DFT results

Ti₈C₃N₄ (space group C2/m) / r²SCAN / ρλ product along the least favorable axis: 20.3 ×10⁻¹⁶ Ω m²
Sr2Cr3O8 (space group P-1) / r2SCAN+U and HSE06 / static dielectric constant κ: 15
PtZn on AlGaAs2(001) / r²SCAN / γ_int: 0.57 J m-2
Tm₃Ir₄Ge₁₃ (space group Pm-3n), Mössbauer signal from 193Ir nuclei / r²SCAN / Ir IS vs. Ir metal: -0.04 mm/s
TiVO4 (space group C2221) / r2SCAN+U / density: 4.01 g/cm³ / energy relative to competing phases: 30 meV/atom
Na₂Ge(OH)₆ (space group R-3) / r2SCAN+rVV10 / exfoliation energy (E_exf): 27.3 meV/Å^2 / E_exf per atom: 51 meV/atom / exfoliation energy from a more stable stacking: 29.6 meV/Å^2 / ionisation energy of the monolayer: 6.21 eV
CdHgZn₂Te₄ (space group Pm), +1.2% biaxial strain in the (001) plane / GLLB-SC / reciprocal of the direction-averaged inverse hole effective mass: 0.149 m₀
LaIr₂Ge₂ (space group P4/nmm) / r2SCAN, harmonic / highest phonon frequency calculated with r2SCAN: 263 cm-1 / minimum r2SCAN phonon frequency at cell-doubling zone-boundary points (negative if imaginary): 37 cm-1 / upper edge divided by lower edge of the lowest-frequency gap in the r2SCAN phonon spectrum (set to 1 without a gap): 1.11 / RMS displacement of Ge along one axis at 0 K (r2SCAN): 0.0381 angstrom / average vibrational frequency of Ge (r2SCAN): 190 cm-1 / mean force constant of Ge (r2SCAN): 167 N/m
LaNiSi (space group P21/c) / r²SCAN / g(EF): 0.71 per eV per atom
RuPt₈ (space group I4/mmm) / LDA / D(E) averaged from about 0.4 eV below to about 0.4 eV above EF: 1.545 states/eV per atom
wurtzite AlN, H-Ge pair (Hᵢ–Ge_Al) / HSE06 / metastable (2+/1+) defect level above the top of the valence band: 3.59 eV / metastable (2+/1+) defect level below the bottom of the conduction band: 2.01 eV / metastable (1+/0) defect level above the top of the valence band: 1.80 eV / metastable (1+/0) defect level below the bottom of the conduction band: 3.80 eV / metastable (0/1-) defect level above the top of the valence band: 5.54 eV / metastable (0/1-) defect level below the bottom of the conduction band: 0.06 eV
Ti (space group R-3m), spin-orbit: if heavy / isotropic Eliashberg theory in r2SCAN / r2SCAN superconducting transition temperature from isotropic Eliashberg theory including any spin-orbit correction: 9.0 K
Cs2Ag3ZrF12 (space group C2) / r²SCAN / heat of formation: -2.5 eV atom⁻¹
Co₁₅Ni₂Sn (space group Cmcm) / r²SCAN / density: 8.79 g/cm³ / cohesive energy Ec: 4.62 eV atom⁻¹ / total density of states (TDOS) at EF: 0.64 per eV per atom
LiScVO₄ (space group Imma) / r2SCAN+U / nearest-neighbour V–O distance: 1.88 angstrom / nearest-neighbour Li–O distance: 1.98 angstrom / nearest-neighbour Sc–O distance: 2.07 angstrom
Ba₈RhAs₃I₄ (space group R-3m) / r2SCAN+rVV10 / energy above the hull (EAH): 0.0 meV/atom / cohesive energy Ec: 3.97 eV atom⁻¹ / density: 5.00 g/cm³ / ΔEf with SOC: -1.552 eV atom⁻¹